Computed values

According to PET-OMat-S (machine-learned potential), Au3Mg4 in I4/mmm has a cell volume of 260.5 Å³, a number of atoms in the cell of 14 and a volume per atom of 18.61 Å³.
At the N12 level, V4GeSiN2 in #187 shows a unit-cell volume (8 atoms) of 88.17 Å³.
According to r2SCAN meta-GGA, Ti3Co4Al in P4/mmm has a cell volume V of 102.9 Å³, a number of atoms in the cell of 8 and a volume per atom of 12.86 Å³.
At the r2SCAN meta-GGA level, hexagonal Ni2In shows a cell volume V (6 atoms) of 81.60 Å³.
According to r2SCAN+rVV10, 2H-CrS2 in P63/mmc has a volume of the conventional unit cell of 98.35 Å³ and a number of formula units Z of 2.
According to r2SCAN+rVV10, AgHg2InTe4 in #82 has a unit-cell volume (Z = 2) of 545.0 Å³.
At the DFT (PBE) level, CaTa2B6 in #191 shows a cell volume of 90.00 Å³, a number of atoms in the cell of 9 and a volume per atom of 10.00 Å³.
At the GFN1-xTB (tight binding) level, GaAl3As3Sb in Ima2 shows a cell volume of 743.1 Å³ and a number of atoms in the cell of 32.